{"compound": "tetragonal SrCa2NP", "space_group": "P4/mmm", "method": "DFT (LDA)", "volume of the unit cell (5 atoms) [Å³]": 106.5}
{"compound": "monoclinic Ca2LaYAg2Te6", "space_group": "C2/m", "method": "DFT-PBEsol", "cell volume V [Å³]": 704.2, "number of formula units Z": 2, "volume per atom [Å³]": 29.34}
{"compound": "tetragonal Zr4GeSi", "space_group": "I422", "method": "PET-MAD-S 1.6 (machine-learned potential)", "cell volume [Å³]": 238.6, "number of formula units Z": 2}
{"compound": "trigonal SrGe2Te3", "space_group": "P-3m1", "method": "M06-SX", "unit-cell volume [Å³]": 181.9, "number of atoms in the cell": 6, "volume per atom [Å³]": 30.32}
{"compound": "tetragonal Ti3Mo2Cu", "space_group": "P4/mmm", "method": "DFT-PBEsol", "volume of the unit cell [Å³]": 89.60, "number of formula units Z": 1}
{"compound": "cubic AuGaSn", "space_group": "F-43m", "method": "vdW-DF3-opt1", "cell volume V (Z = 4) [Å³]": 267.0}
{"compound": "AgAl7", "space_group": "Pmmm", "method": "DFT-PBEsol", "conventional cell volume [Å³]": 130.3, "number of formula units Z": 1}
{"compound": "trigonal GaSc2B3Sb6", "space_group": "P3m1", "method": "DFT-PBEsol", "cell volume V (Z = 1) [Å³]": 267.5}
{"compound": "cubic Be4TeSe3", "space_group": "P-43m", "method": "DFT-r2SCAN", "cell volume V [Å³]": 148.2, "number of atoms in the cell": 8, "volume per atom [Å³]": 18.52}
{"compound": "hexagonal close-packed Rb", "method": "DFT-PBEsol", "volume of the conventional unit cell [Å³]": 173.4, "number of atoms in the cell": 2}
{"compound": "La2Mn3Si5", "space_group": "P-1", "method": "DFT-r2SCAN", "volume of the conventional unit cell [Å³]": 357.6, "number of formula units Z": 2, "volume per atom [Å³]": 17.88}
{"compound": "tetragonal ZnSn3O4", "space_group": "P4mm", "method": "r2SCAN+rVV10", "cell volume [Å³]": 271.6, "number of formula units Z": 2}
{"compound": "orthorhombic MgB2C2", "space_group": "Pnnm", "method": "DFT-HSE06", "cell volume V (10 atoms) [Å³]": 91.81}
{"compound": "rhombohedral YNb4N5", "space_group": "R-3m", "method": "DFT-PBE", "conventional cell volume (hexagonal axes) [Å³]": 338.4, "number of formula units Z": 3, "volume per atom [Å³]": 11.28}
{"compound": "rhombohedral K4Np3S8", "space_group": "R-3m", "method": "r2SCAN+rVV10", "volume of the conventional unit cell (hexagonal axes) [Å³]": 1357, "number of formula units Z": 3}
{"compound": "tetragonal Ba2Lu2O5", "space_group": "P4/mmm", "method": "DFT-PBEsol", "unit-cell volume [Å³]": 151.3, "number of atoms in the cell": 9}
{"compound": "Mg2PdCu3", "space_group": "R-3m", "method": "DFT-PBEsol", "unit cell volume (hexagonal axes, Z = 3) [Å³]": 261.9}
{"compound": "monoclinic Zr2S2SeTe", "space_group": "Cm", "method": "r2SCAN+D3(BJ)", "volume of the conventional unit cell [Å³]": 304.6, "number of formula units Z": 2}
{"compound": "orthorhombic Hf2NbAl", "space_group": "Cmcm", "method": "DFT-HSE06", "volume of the conventional unit cell [Å³]": 310.9, "number of atoms in the cell": 16, "volume per atom [Å³]": 19.43}
{"compound": "PtPd3Te2Se6", "space_group": "P1", "method": "DFT-PBEsol", "unit cell volume (12 atoms) [Å³]": 246.5, "volume per atom [Å³]": 20.54}
{"compound": "monoclinic Sn2Pb2P2BrCl", "space_group": "P2/m", "method": "DFT-PBE", "volume of the unit cell (8 atoms) [Å³]": 226.8}
{"compound": "tetragonal Fe2CoNi4", "space_group": "I4/mmm", "method": "DFT-PBEsol", "cell volume (Z = 2) [Å³]": 148.2}
{"compound": "hexagonal Ta3SnTe6", "space_group": "P63/mcm", "method": "DFT-PBEsol", "volume of the unit cell [Å³]": 566.6, "number of atoms in the cell": 20}
{"compound": "cubic Ca2Rh", "space_group": "Fm-3m", "method": "DFT-r2SCAN", "conventional cell volume [Å³]": 325.5, "number of atoms in the cell": 12}